Calculations on CuAuZn3 (space group Cmcm) with r2SCAN meta-GGA yield a conventional cell volume (Z = 4) of 281.8 Å³. With CHGNet 0.3.0+D3(BJ) (machine-learned potential), we obtain for Lu2NbVO8 (space group C2) a cell volume of 280.0 Å³, a number of formula units Z of 2 and a volume per atom of 11.67 Å³. Calculations on La4AsP2Se (space group P2/m) with r2SCAN+rVV10 yield a cell volume (Z = 1) of 225.3 Å³ and a volume per atom of 28.16 Å³. Calculations on SrMgCu2Si2 (space group P-3m1) with HSEsol yield a cell volume (Z = 1) of 107.8 Å³ and a volume per atom of 17.97 Å³. Calculations on MgAg2SnS4 (space group I-4) with r2SCAN meta-GGA yield a volume of the unit cell of 382.4 Å³ and a number of formula units Z of 2. With revPBE, we obtain for spinel zinc cobaltite a cell volume (Z = 8) of 553.3 Å³ and a volume per atom of 9.880 Å³. Calculations on ScNbS2Br5 (space group C2/m) with r2SCAN+D4 yield a volume of the unit cell (Z = 4) of 994.3 Å³. With r2SCAN meta-GGA, we obtain for Mn5Co (space group Cmmm) a cell volume of 163.0 Å³ and a number of formula units Z of 2. With r2SCAN meta-GGA, we obtain for L12 NbRh3 a cell volume V of 57.80 Å³ and a number of atoms in the cell of 4. Calculations on MgCdPt2In2 (space group P-4m2) with HSE06 hybrid DFT yield a unit-cell volume of 129.1 Å³ and a number of formula units Z of 1. Calculations on Ti2Sn (space group P-62m) with optPBE-vdW yield a volume of the conventional unit cell (6 atoms) of 113.7 Å³ and a volume per atom of 18.95 Å³. Calculations on RuNi2Al3 (space group P-3m1) with MACE-MPA-0 (machine-learned potential) yield a cell volume of 75.93 Å³ and a number of atoms in the cell of 6.